Calculated properties

[r²SCAN] Gd2O3 (Ia-3, No. 206): unit cell volume (Z = 16) = 1260 Å³
[PET-OMAD-S (machine-learned potential)] W5Ta (P4/mmm, No. 123): volume of the unit cell = 95.91 Å³, number of formula units Z = 1